First-principles data

Ag1 Ga1 Hg2 Te4 (No. 121) was studied in DFT-r2SCAN, where its unit cell volume (Z = 2) equals 528.8 Å³ and its volume per atom equals 33.05 Å³. Cu1 Mg1 O2 (No. 67) was studied in DFT-r2SCAN, where its unit cell volume equals 150.7 Å³, its number of atoms in the cell equals 16 and its volume per atom equals 9.420 Å³. Within DFT-PBE, rock-salt SrSe is found to have a unit cell volume (8 atoms) of 249.2 Å³. Cl3 Fe1 (No. 44) was studied in r2SCAN+U, where its unit cell volume equals 228.7 Å³ and its number of formula units Z equals 2. Within PET-OMAD-S (machine-learned potential), B2 AgMg (No. 221) is found to have a unit cell volume (2 atoms) of 35.30 Å³ and a volume per atom of 17.65 Å³. Within r2SCAN+U, Li2 Ni1 O3 (No. 15) is found to have a unit cell volume (24 atoms) of 187.4 Å³. ScCuSn (P63mc) was studied in optPBE-vdW, where its unit cell volume (6 atoms) equals 117.4 Å³. Within rMS-RPBEl, Ag1 Hf2 Pd3 (No. 99) is found to have a unit cell volume of 102.6 Å³ and a number of formula units Z of 1. Within PET-OMAD-S (machine-learned potential), CaCu2Al (P63/mmc) is found to have a unit cell volume (Z = 2) of 149.5 Å³ and a volume per atom of 18.69 Å³. Se4 Sn2 Te2 Zr1 (No. 156) was studied in r2SCAN+rVV10+SOC, where its unit cell volume (9 atoms) equals 251.9 Å³. Within PET-OMAD-S (machine-learned potential), Al1 Bi2 Ga1 (No. 123) is found to have a unit cell volume of 99.27 Å³ and a number of formula units Z of 1. Within DFT-r2SCAN, F3 Rb1 Xe1 (No. 194) is found to have a unit cell volume (10 atoms) of 259.0 Å³. Within DFT-r2SCAN, Au1 I5 K2 O15 (No. 36) is found to have a unit cell volume (Z = 4) of 1568 Å³ and a volume per atom of 17.04 Å³. Within rev-vdW-DF2, Br1 F1 Ni1 (No. 160) is found to have a unit cell volume (hexagonal axes, 9 atoms) of 152.4 Å³. Within SevenNet-l3i5+D3(BJ) (machine-learned potential), ZrTiS4Br3Cl (P1) is found to have a unit cell volume (10 atoms) of 240.0 Å³. Cd1 Ga4 Mg1 O8 (No. 216) was studied in SevenNet-0+D3(BJ) (machine-learned potential), where its unit cell volume equals 626.5 Å³ and its number of formula units Z equals 4. Within DFT-r2SCAN, Ag1 Cu1 Ni2 Sn4 (No. 164) is found to have a unit cell volume (8 atoms) of 150.0 Å³. Within MACE-MPA-0 (machine-learned potential), Hg3 Mn3 S4 Te2 (No. 156) is found to have a unit cell volume of 333.9 Å³ and a number of formula units Z of 1. Within DFT-r2SCAN, Nd1 O2 Rb1 (No. 166) is found to have a unit cell volume (hexagonal axes, Z = 3) of 226.7 Å³ and a volume per atom of 18.89 Å³. Within DFT-r2SCAN, B4 Mg1 N2 O1 Sc4 (No. 166) is found to have a unit cell volume (hexagonal axes) of 782.6 Å³ and a number of atoms in the cell of 72. Within DFT-r2SCAN, F5 K1 Na1 Nb1 O1 (No. 33) is found to have a unit cell volume of 567.0 Å³ and a number of atoms in the cell of 36. zinc-blende GaAs (F-43m) was studied in PBEsol+D3, where its unit cell volume equals 181.1 Å³, its number of atoms in the cell equals 8 and its volume per atom equals 22.64 Å³. Al2 S2 Te1 (No. 109) was studied in WC, where its unit cell volume (Z = 4) equals 497.2 Å³. Within TPSS, Cs2 Pd1 Te2 (No. 12) is found to have a unit cell volume of 394.8 Å³ and a number of atoms in the cell of 10. SnSi7 (P-43m) was studied in DFT-r2SCAN, where its unit cell volume equals 173.5 Å³ and its number of atoms in the cell equals 8. Within rVV10, Be (No. 194) is found to have a unit cell volume (2 atoms) of 15.62 Å³. Within PET-MAD-S 1.6 (machine-learned potential), O1 Pb2 Po1 (No. 129) is found to have a unit cell volume of 229.2 Å³ and a number of formula units Z of 2. Ba4La2Co6O13 (Fmmm) was studied in PBE+U, where its unit cell volume (Z = 4) equals 1519 Å³. Rb2PtCl4F2 (I4/mmm) was studied in r2SCAN+rVV10, where its unit cell volume equals 432.0 Å³, its number of atoms in the cell equals 18 and its volume per atom equals 24.00 Å³. Ba3SnS4 (Pmm2) was studied in DFT-PBEsol, where its unit cell volume (8 atoms) equals 240.8 Å³. Cl1 Cu2 I1 (No. 115) was studied in GFN1-xTB (tight binding), where its unit cell volume equals 100.2 Å³ and its number of atoms in the cell equals 4. Within DFT-PBEsol, Ba1 P3 (No. 14) is found to have a unit cell volume (16 atoms) of 387.0 Å³.